First-principles data

## monoclinic K2B2S7 [#15], T/K = 600
r2SCAN results
median vg (heat carriers, highest-κ direction): 2.0 km s⁻¹
median phonon lifetime (heat-carrying modes, κ_max direction): 1.8 ps

## orthorhombic Cs5AsS4Br2 [#38]
r2SCAN+rVV10 results
hole effective mass along the a axis: 1.3 m_e

## monoclinic zinc iodate [#4]
r2SCAN results
principal component of the electric field gradient at the zinc site: 1.92 ×10²¹ V/m²
ηQ(Zn): 0.75
unsigned quadrupole coupling constant (QCC) of Zn: 5.66 MHz
highest ν_NQR(Zn): 1.56 MHz

## W2Si [P42/mnm], dilute Cu solute
r2SCAN results
solution energy of Cu: -1.34 eV
dissolution energy of copper at saturation: -1.34 eV
misfit volume of Cu: 0.2 Å^3
ΔH_sol(saturation) − ΔH_sol(elemental reference): 0.00 eV